monoclinic GeNbO4 (Cc)
functional: PET-MAD, harmonic, at constant volume, on a structure that the potential relaxed and DFT didn't
constant-volume heat capacity CV at 298 K (MLIP, harmonic approximation): 113.4 J/(mol K)

MnFeNi2 (R3m)
functional: PBEsol+DMFT
γel: 23.072 mJ/(mol K²)